Simulation summary

rhombohedral TiAlS$_{3}$ (space group R32, #155) | r2SCAN+rVV10 | maximum local moment m$_{max}$: 0.74 μB | μ$_{0M}$: 0.13 T | absolute spin polarisation at the Fermi level: 98 % | energy of the lowest non-ferromagnetic order relative to the ferromagnetic state: 5 meV per magnetic atom
tetragonal VCsSe$_{2}$ (space group I$\bar{4}$2d, #122) | r2SCAN+rVV10 | maximum local moment m$_{max}$: 1.82 μB | μ$_{0M}$: 0.18 T | energy of the lowest non-ferromagnetic order relative to the ferromagnetic state: 30 meV per magnetic atom
hexagonal Mo$_{4}$AlLiO$_{8}$ (space group P6$_{3}$mc, #186) | r2SCAN+U | maximum local moment m$_{max}$: 1.70 μB | μ$_{0M}$: 0.00 T | energy of the lowest non-ferromagnetic order relative to the ferromagnetic state: -222 meV per magnetic atom
triclinic Mn$_{6}$Li$_{5}$O$_{12}$ (space group P1, #1) | r2SCAN+U | maximum local moment m$_{max}$: 3.30 μB | μ$_{0M}$: 0.00 T | energy of the lowest non-ferromagnetic order relative to the ferromagnetic state: -42 meV per magnetic atom
tetragonal Ga$_{3}$Mn (space group P4$_{2}$/mnm, #136) | DFT-r2SCAN | maximum local moment m$_{max}$: 2.08 μB | μ$_{0M}$: 0.00 T | absolute spin polarisation at the Fermi level: 0.00 % | energy of the lowest non-ferromagnetic order relative to the ferromagnetic state: -39 meV per magnetic atom
V2Cr2GaAl (space group P3m1) | DFT-r2SCAN | maximum local moment m$_{max}$: 2.79 μB | μ$_{0M}$: 0.26 T | absolute spin polarisation at the Fermi level: 38 %
UFeGa5 (space group P4/mmm) | DFT-r2SCAN | maximum local moment m$_{max}$: 2.26 μB | μ$_{0M}$: 0.00 T | absolute spin polarisation at the Fermi level: 0.00 % | energy of the lowest non-ferromagnetic order relative to the ferromagnetic state: -214 meV per magnetic atom
tetragonal MnCoMgF$_{6}$ (space group P4$_{2}$nm, #102) | r2SCAN+U | maximum local moment m$_{max}$: 4.25 μB | μ$_{0M}$: 0.00 T | energy of the lowest non-ferromagnetic order relative to the ferromagnetic state: -9 meV per magnetic atom
hexagonal Zn$_{2}$Ac (space group P6$_{3}$/mmc, #194) | DFT-r2SCAN | maximum local moment m$_{max}$: 0.15 μB | μ$_{0M}$: 0.12 T | absolute spin polarisation at the Fermi level: 6 %
orthorhombic zinc ferrite (space group Imma, #74) | r2SCAN+U | maximum local moment m$_{max}$: 3.96 μB | μ$_{0M}$: 0.00 T | energy of the lowest non-ferromagnetic order relative to the ferromagnetic state: -200 meV per magnetic atom [measured: ZnFe2O4 (spinel, Fd-3m): ordered moment = 4 μB (for Fe, extrapolated to 0 K), saturation magnetisation = 0.088 T (film, nanostructure, sputtered, annealed 500 C in air, nanocrystalline, residual cation disorder, field in plane)]
orthorhombic RhSc$_{3}$B$_{2}$ (space group Pmmm, #47) | DFT-r2SCAN (remark: the magnetic order is undecided) | maximum local moment m$_{max}$: 0.73 μB | μ$_{0M}$: 0.00 T | absolute spin polarisation at the Fermi level: 0.00 % | energy of the lowest non-ferromagnetic order relative to the ferromagnetic state: -1 meV per magnetic atom
hexagonal Ir$_{3}$GdB$_{2}$ (space group P6/mmm, #191) | DFT-r2SCAN (remark: the magnetic order is undecided) | maximum local moment m$_{max}$: 7.19 μB | μ$_{0M}$: 1.06 T | absolute spin polarisation at the Fermi level: 11 % | energy of the lowest non-ferromagnetic order relative to the ferromagnetic state: 2 meV per magnetic atom